First-principles data

formula & symmetry & theory & result \\
\hline
La3In4Ge & I4/mcm, tetragonal & r²SCAN & unscreened plasma energy of free electrons 2.27 eV; lowest plasmon 12.18 eV; sunlight absorbed by an opaque piece 43 %; daylight through a 10 nm film 27 %; width of hyperbolic range 0.00 eV; mean interband ε2 from 800 to 2500 nm 41 \\
TiNb2B6 & P6/mmm, hexagonal & r²SCAN & unscreened plasma energy of free electrons 7.10 eV; least unscreened plasma energy over polarisations 7.02 eV; lowest plasmon 23.21 eV; plasmonic quality −ε1/ε2 at 633 nm 0.59; sunlight absorbed by an opaque piece 33 %; daylight through a 10 nm film 31 % \\
CaMg5Au2 & Immm, orthorhombic & r²SCAN & unscreened plasma energy of free electrons 5.93 eV; least unscreened plasma energy over polarisations 5.78 eV; lowest plasmon 9.70 eV; plasmonic quality −ε1/ε2 at 633 nm 1.4; sunlight absorbed by an opaque piece 21 %; daylight through a 10 nm film 33 % \\
La5AsS5 & C2/m, monoclinic & r2SCAN+rVV10 & unscreened plasma energy of free electrons 3.28 eV; least unscreened plasma energy over polarisations 2.75 eV; lowest plasmon 1.44 eV; width of clear window above plasmon 0.76 eV; sunlight absorbed by an opaque piece 68 %; daylight through a 10 nm film 81 % \\
CaAuIn & P63/mmc, hexagonal & r²SCAN & unscreened plasma energy of free electrons 5.57 eV; least unscreened plasma energy over polarisations 5.10 eV; lowest plasmon 10.39 eV; plasmonic quality −ε1/ε2 at 633 nm 0.31; sunlight absorbed by an opaque piece 35 %; daylight through a 10 nm film 30 % \\
Ca3Al5 & P63/mmc & r²SCAN & unscreened plasma energy of free electrons 3.63 eV; least unscreened plasma energy over polarisations 3.52 eV; lowest plasmon 12.51 eV; plasmonic quality −ε1/ε2 at 633 nm 0.01; sunlight absorbed by an opaque piece 40 %; daylight through a 10 nm film 22 % \\
ordered Ga0.625Al0.375 & C2/m, monoclinic & r²SCAN & unscreened plasma energy of free electrons 11.55 eV; least unscreened plasma energy over polarisations 11.08 eV; lowest plasmon 14.41 eV; plasmonic quality −ε1/ε2 at 633 nm 3.6; sunlight absorbed by an opaque piece 6 %; daylight through a 10 nm film 7 % \\
Ni6PtB3 & P21/m, monoclinic & r²SCAN & unscreened plasma energy of free electrons 3.33 eV; least unscreened plasma energy over polarisations 2.99 eV; lowest plasmon 18.86 eV; plasmonic quality −ε1/ε2 at 633 nm 0.23; sunlight absorbed by an opaque piece 39 %; daylight through a 10 nm film 25 % \\
Pd3AgHg2 & Cmmm & r²SCAN & unscreened plasma energy of free electrons 6.15 eV; least unscreened plasma energy over polarisations 5.46 eV; plasmonic quality −ε1/ε2 at 633 nm 0.37; sunlight absorbed by an opaque piece 36 %; daylight through a 10 nm film 30 %; width of hyperbolic range 0.00 eV \\
SrRu4As12 & Im-3, cubic & r²SCAN & unscreened plasma energy of free electrons 1.61 eV; lowest plasmon 18.80 eV; sunlight absorbed by an opaque piece 57 %; daylight through a 10 nm film 26 %; mean interband ε2 from 800 to 2500 nm 15 \\
LaIr2P2 & P4/nmm, tetragonal & r²SCAN & unscreened plasma energy of free electrons 3.41 eV; least unscreened plasma energy over polarisations 2.37 eV; lowest plasmon 18.24 eV; sunlight absorbed by an opaque piece 52 %; daylight through a 10 nm film 28 %; width of hyperbolic range 0.00 eV \\
Sc3NbPd12 & P4/mmm, tetragonal & r²SCAN & unscreened plasma energy of free electrons 3.35 eV; least unscreened plasma energy over polarisations 2.95 eV; lowest plasmon 9.07 eV; sunlight absorbed by an opaque piece 44 %; daylight through a 10 nm film 13 %; width of hyperbolic range 0.00 eV \\
Fe7Co & Pmmm, orthorhombic & r²SCAN & unscreened plasma energy of free electrons 6.26 eV; least unscreened plasma energy over polarisations 5.95 eV; lowest plasmon 7.05 eV; plasmonic quality −ε1/ε2 at 633 nm 0.07; sunlight absorbed by an opaque piece 39 %; daylight through a 10 nm film 25 % \\
TaRh2Pt4 & C2/m, monoclinic & r²SCAN & unscreened plasma energy of free electrons 3.92 eV; least unscreened plasma energy over polarisations 3.35 eV; plasmonic quality −ε1/ε2 at 633 nm 0.40; sunlight absorbed by an opaque piece 30 %; daylight through a 10 nm film 14 %; width of hyperbolic range 0.00 eV \\
Sc2SbS & R3m, rhombohedral & r²SCAN & unscreened plasma energy of free electrons 3.00 eV; least unscreened plasma energy over polarisations 1.92 eV; lowest plasmon 17.33 eV; sunlight absorbed by an opaque piece 54 %; daylight through a 10 nm film 30 %; width of hyperbolic range 0.06 eV \\
germanium diphosphide & Pa-3, cubic & r²SCAN & unscreened plasma energy of free electrons 4.69 eV; sunlight absorbed by an opaque piece 48 %; daylight through a 10 nm film 22 %; mean interband ε2 from 800 to 2500 nm 19 \\
TaPdAl2 & P4/mmm, tetragonal & r²SCAN & unscreened plasma energy of free electrons 4.64 eV; least unscreened plasma energy over polarisations 4.42 eV; lowest plasmon 17.74 eV; sunlight absorbed by an opaque piece 43 %; daylight through a 10 nm film 22 %; width of hyperbolic range 0.00 eV \\
MgTiNb & P4/nmm, tetragonal & r²SCAN & unscreened plasma energy of free electrons 3.74 eV; least unscreened plasma energy over polarisations 3.27 eV; lowest plasmon 11.84 eV; plasmonic quality −ε1/ε2 at 633 nm 0.64; sunlight absorbed by an opaque piece 36 %; daylight through a 10 nm film 27 % \\
Ta3AlB4 & Pmmm & r²SCAN & unscreened plasma energy of free electrons 4.64 eV; least unscreened plasma energy over polarisations 3.51 eV; lowest plasmon 22.66 eV; sunlight absorbed by an opaque piece 44 %; daylight through a 10 nm film 19 %; width of hyperbolic range 0.00 eV \\
Mg2Rh5CuSi2 & P4/mbm, tetragonal & r²SCAN & unscreened plasma energy of free electrons 3.38 eV; least unscreened plasma energy over polarisations 2.62 eV; lowest plasmon 19.35 eV; plasmonic quality −ε1/ε2 at 633 nm 0.16; sunlight absorbed by an opaque piece 42 %; daylight through a 10 nm film 31 % \\
MgPdGa6 & C2/m, monoclinic & r²SCAN & unscreened plasma energy of free electrons 6.83 eV; least unscreened plasma energy over polarisations 6.23 eV; lowest plasmon 13.60 eV; plasmonic quality −ε1/ε2 at 633 nm 0.86; sunlight absorbed by an opaque piece 21 %; daylight through a 10 nm film 12 % \\
Pd6Ge2Si & P-62m, hexagonal & r²SCAN & unscreened plasma energy of free electrons 4.72 eV; least unscreened plasma energy over polarisations 4.47 eV; lowest plasmon 15.97 eV; sunlight absorbed by an opaque piece 44 %; daylight through a 10 nm film 18 %; width of hyperbolic range 0.00 eV \\
Ba2Pt4CuGe3 & P-4m2, tetragonal & r²SCAN & unscreened plasma energy of free electrons 4.33 eV; least unscreened plasma energy over polarisations 3.12 eV; lowest plasmon 12.50 eV; plasmonic quality −ε1/ε2 at 633 nm 0.23; sunlight absorbed by an opaque piece 42 %; daylight through a 10 nm film 36 % \\
Nb3S4 & P-3m1, trigonal & r2SCAN+rVV10 & unscreened plasma energy of free electrons 4.07 eV; least unscreened plasma energy over polarisations 1.26 eV; lowest plasmon 10.42 eV; sunlight absorbed by an opaque piece 54 %; daylight through a 10 nm film 36 %; width of hyperbolic range 0.56 eV \\